Q: What does r2SCAN give for neutral antisite Si on the Hf sublattice (Si$_\text{Hf}$) (site 2 of 3) in HfSiC$_{2}$ [P3m1] (36-atom cell, chemical potentials of the pure elements)?
A: The E$_{form}$ is 0.70 eV.

Q: What does PBEsol give for a neutral Al vacancy defect (Vac$_\text{Al}$) in AlGa$_{2}$PAs$_{2}$ [P3m1] (24-atom cell, chemical potentials of the pure elements) (remark: doubtful)?
A: The E$_{form}$ is 3.53 eV.

Task: estimate the PET-OMAD-S (machine-learned potential) result for a neutral Pt vacancy defect (Vac$_\text{Pt}$) (next to 2 Ge and 4 Si) in ordered PtGe$_{0.5}$Si$_{0.5}$ [Pmma] (32-atom cell, chemical potentials of the pure elements).
Answer: E$_{form}$ 2.01 eV

Task: estimate the optB88-vdW result for a neutral Sc vacancy (site 2 of 2) in Sc4InN5 [R-3m] (30-atom cell, from the pure elements) (remark: doubtful: it includes the strain energy of another functional's geometry).
Answer: E$_{form}$ 9.76 eV

Task: estimate the revTPSS result for neutral Li at an interstitial site (Li$_\text{i}$) in cubic MgO$_{2}$ (supercell of 24 atoms, under magnesium-rich conditions) (remark: doubtful: it includes the strain energy of another functional's geometry).
Answer: E$_{form}$ 1.80 eV

Task: estimate the PBE result for a neutral Au vacancy defect (Vac$_\text{Au}$) in ScAuGe (scandium gold germanide) [P6$_{3}$mc] (36-atom cell, chemical potentials of the pure elements).
Answer: E$_{form}$ 1.16 eV

Q: What does PET-OMat-S (machine-learned potential) give for a neutral P vacancy defect (Vac$_\text{P}$) (site 3 of 4) in InGa$_{3}$Al$_{2}$P$_{6}$ (indium gallium aluminum phosphide) [Pmm2] (24-atom cell, chemical potentials of the pure elements)?
A: The E$_{form}$ is 3.39 eV.

Q: What does r2SCAN give for a neutral O vacancy (site 3 of 8) in SnGeSi6O16 [C2] (24-atom cell, from the pure elements)?
A: The E$_{form}$ is 4.06 eV.

Task: estimate the PBEsol result for a neutral Mo vacancy defect (Vac$_\text{Mo}$) in cubic MoBaO$_{3}$ (40-atom cell, chemical potentials of the pure elements) (remark: doubtful).
Answer: E$_{form}$ 2.46 eV

Q: What does rev-vdW-DF2 give for neutral antisite Bi on the Ge sublattice (Bi$_\text{Ge}$) in GeBiSbS$_{4}$ [R3m] (28-atom cell, chemical potentials of the pure elements)?
A: The E$_{form}$ is 0.01 eV.

Q: What does revTPSS give for a neutral Ge vacancy defect (Vac$_\text{Ge}$) (6-fold site) in ordered GeS$_{0.5}$Te$_{0.5}$ [Cm] (36-atom cell, chemical potentials of the pure elements) (remark: doubtful: it includes the strain energy of another functional's geometry)?
A: The E$_{form}$ is 0.78 eV.

Q: What does SevenNet-0 (machine-learned potential) give for a neutral Co vacancy defect (Vac$_\text{Co}$) in B2 AlCo [Pm$\bar{3}$m] (supercell of 32 atoms, under cobalt-rich conditions)?
A: The E$_{form}$ is 1.13 eV.

Q: What does r2SCAN give for a neutral O vacancy defect (Vac$_\text{O}$) in LiBiO$_{3}$ (lithium bismuth oxide) [C2/m] (at the O-rich extreme)?
A: The E$_{form}$ is 1.72 eV.

Q: What does r2SCAN+U give for a neutral O vacancy defect (Vac$_\text{O}$) in Sr$_{3}$Fe$_{2}$O$_{5}$ (strontium iron oxide) [Immm] (at the O-rich extreme)?
A: The E$_{form}$ is 5.62 eV.

Task: estimate the SevenNet-l3i5 (machine-learned potential) result for a neutral Mg vacancy (site 1 of 2) in Mg2CdZn3Se6 [P3m1] (36-atom cell, from the pure elements).
Answer: E$_{form}$ 4.54 eV

Q: What does r2SCAN give for neutral B at an interstitial site (B$_\text{i}$) in post-perovskite IrCaO$_{3}$ (30-atom cell, chemical potentials of the pure elements) (remark: doubtful: it includes the strain energy of another functional's geometry)?
A: The E$_{form}$ is -0.91 eV.

Task: estimate the r2SCAN result for neutral interstitial Pb (Pb$_\text{i}$) in rock salt PbSe (supercell of 32 atoms, under lead-rich conditions) (remark: doubtful).
Answer: E$_{form}$ 2.88 eV

Q: What does MACE-MPA-0 (machine-learned potential) give for a neutral O vacancy defect (Vac$_\text{O}$) (site 2 of 3) in ZnSiO$_{3}$ [P$\bar{1}$] (30-atom cell, chemical potentials of the pure elements) (remark: doubtful: it relaxed to a cell whose proportions differ from the given one's by over 8%)?
A: The E$_{form}$ is 5.30 eV.

Q: What does PET-OMat-S (machine-learned potential) give for a neutral In vacancy defect (Vac$_\text{In}$) (site 1 of 3) in ordered In$_{0.75}$Al$_{0.25}$P$_{0.75}$As$_{0.25}$ [Pm] (32-atom cell, chemical potentials of the pure elements)?
A: The E$_{form}$ is 4.02 eV.

Task: estimate the LDA result for a neutral P vacancy defect (Vac$_\text{P}$) in CdMgPI [P3m1] (biaxially strained by -1% in the (0001) plane (ordered-cell indices), supercell of 36 atoms, chemical potentials of the pure elements) (remark: doubtful: it includes the strain energy of another functional's geometry).
Answer: E$_{form}$ 1.59 eV

Task: estimate the MACE-MPA-0 (machine-learned potential) result for neutral antisite Sc on the Sn sublattice (Sc$_\text{Sn}$) in ScSn$_{3}$ intermetallic [P6$_{3}$/mmc] (supercell of 24 atoms, under scandium-rich conditions).
Answer: E$_{form}$ -1.61 eV

Task: estimate the r2SCAN result for a neutral Ga vacancy in GaAlBAs3 [P3m1] (24-atom cell, from the pure elements).
Answer: E$_{form}$ 3.12 eV

Task: estimate the MACE-MPA-0 (machine-learned potential) result for neutral interstitial O (O$_\text{i}$) in ordered Ge$_{0.5}$Si$_{0.5}$O$_{2}$ [P$\bar{4}$2$_{1}$m] (24-atom cell, chemical potentials of the pure elements).
Answer: E$_{form}$ 4.44 eV

Q: What does r2SCAN give for a neutral N vacancy defect (Vac$_\text{N}$) (next to 3 Hf and 3 Ti) in HfTiCN [R3m] (32-atom cell, chemical potentials of the pure elements) (remark: doubtful: it includes the strain energy of another functional's geometry)?
A: The E$_{form}$ is 3.40 eV.

Q: What does PBE+D3(BJ) give for a neutral Mo vacancy defect (Vac$_\text{Mo}$) (site 3 of 3) in ordered W$_{0.25}$Mo$_{0.75}$S$_{2}$ [Pmm2] (24-atom cell, chemical potentials of the pure elements)?
A: The E$_{form}$ is 6.92 eV.

Q: What does r2SCAN give for a neutral Si vacancy defect (Vac$_\text{Si}$) in Li$_{2}$Si$_{2}$O$_{5}$ [Pbcn] (at the Si-rich extreme)?
A: The E$_{form}$ is 13.75 eV.

Q: What does SevenNet-0 (machine-learned potential) give for a neutral Ga vacancy defect (Vac$_\text{Ga}$) (site 1 of 2) in ordered Ga$_{0.5}$Al$_{0.5}$As [P1] (32-atom cell, chemical potentials of the pure elements)?
A: The E$_{form}$ is 2.11 eV.

Q: What does PBE give for a neutral Ga vacancy defect (Vac$_\text{Ga}$) in tetragonal GaAgS$_{2}$ (32-atom cell, chemical potentials of the pure elements)?
A: The E$_{form}$ is 4.26 eV.

Task: estimate the WC result for neutral Cu at an interstitial site (Cu$_\text{i}$) in NbTaLi$_{16}$P$_{8}$O [R3] (27-atom cell, chemical potentials of the pure elements) (remark: doubtful: it includes the strain energy of another functional's geometry).
Answer: E$_{form}$ 0.89 eV

Task: estimate the SevenNet-l3i5+D3(BJ) (machine-learned potential) result for a neutral O vacancy defect (Vac$_\text{O}$) (next to 2 Si) in HfSiO$_{4}$ [Cmmm] (24-atom cell, chemical potentials of the pure elements).
Answer: E$_{form}$ 5.40 eV

Q: What does PBE give for a neutral N vacancy defect (Vac$_\text{N}$) (site 5 of 7) in Hf$_{5}$ZrTiN$_{7}$ (hafnium zirconium titanium nitride) [Cm] (42-atom cell, chemical potentials of the pure elements)?
A: The E$_{form}$ is 2.95 eV.

Q: What does SevenNet-0+D3(BJ) (machine-learned potential) give for a neutral Sb vacancy defect (Vac$_\text{Sb}$) (site 1 of 5) in Ga$_{6}$AsSb$_{5}$ [P3m1] (36-atom cell, chemical potentials of the pure elements)?
A: The E$_{form}$ is 1.93 eV.